{"compound": "SrAgAu2Ge", "space_group": "Imm2", "method": "r2SCAN", "ε1 at 633 nm": -4.4, "imaginary part of the dielectric constant at a wavelength of 633 nm": 15}
{"compound": "Y2MnAl3", "space_group": "P63/mmc", "method": "r2SCAN", "ωp [eV]": 3.06, "square root of the mean-square Fermi velocity [×10⁵ m/s]": 3.40, "electrical resistivity times electron MFP [×10⁻¹⁶ Ω m²]": 19.8, "smallest intraband plasma frequency [eV]": 2.77, "plasma frequency along the direction where it is highest [eV]": 3.57, "product of resistivity and electron mean free path along the most favourable axis [×10⁻¹⁶ Ω m²]": 15.8}
{"compound": "Ag3TcBr2F6", "space_group": "C2/m", "method": "r2SCAN", "on-site magnetic moment m_Tc [μB]": 1.44, "on-site magnetic moment m_Br [μB]": -0.07}
{"compound": "SmErIn2Se4", "space_group": "P2/m", "method": "r2SCAN+rVV10", "remark": "4f levels left out", "energy above the ground-state hull [meV/atom]": 55, "calculated density [g/cm³]": 6.35}
{"compound": "ScAgSn", "space_group": "P63mc", "method": "r2SCAN", "E_f [eV per atom]": -0.50}
{"compound": "YCo2Al10", "space_group": "Cmcm", "method": "r2SCAN", "λ_dip (reflectance) [nm]": 440, "reflectivity at the bottom of the spectral dip [%]": 59}
{"compound": "C6H10", "space_group": "P-1", "method": "r2SCAN+rVV10", "bulk modulus K [GPa]": 11}
{"compound": "CaLa6Y", "space_group": "P4/mmm", "method": "r2SCAN", "resistivity–mean free path product along the worst axis [×10⁻¹⁶ Ω m²]": 54.9}
{"compound": "SrCu2O3", "space_group": "Pmmn", "system": "+0.8% biaxial strain in the (010) plane", "method": "LDA", "average DOS within approximately ±0.4 eV of the Fermi level [states/eV per atom]": 0.299, "energy relative to the unstrained structure [meV/atom]": 1.023, "mean in-plane stress (negative in compression) [GPa]": 1.495}
{"compound": "FrDy2AlO5", "space_group": "R-3c", "method": "r2SCAN", "mean atomic volume [Å3/atom]": 15.2}
{"compound": "BaIrRhO6", "space_group": "P312", "method": "optPBE-vdW", "mean atomic volume [Å3/atom]": 15.3}
{"compound": "wurtzite GaN", "space_group": "P63mc", "system": "+1.2% uniaxial strain along [1-100]", "method": "r2SCAN", "lowest optical phonon frequency at Γ (imaginary shown as negative) [cm^-1]": 137.3, "average lattice thermal conductivity at 300 K [W m-1 K-1]": 223.2, "κL (⊥ c, 300 K) [W m-1 K-1]": 223.4, "lattice thermal conductivity parallel to c (300 K) [W m-1 K-1]": 222.9, "average κL at 300 K (isotopically pure) [W m-1 K-1]": 309.6, "experiment": "GaN (P63mc): thermal conductivity = 2 W/(cm K) (single crystal, 1e+18 carriers per cm³, in the basal plane, 298 K, n-type, laser flash); unstrained GaN (P63mc): thermal conductivity = 2 W/(cm K) (300 K); unstrained GaN (wurtzite, P63mc): thermal conductivity = 225 W/(m K) (along c, low defect density, natural isotopes)"}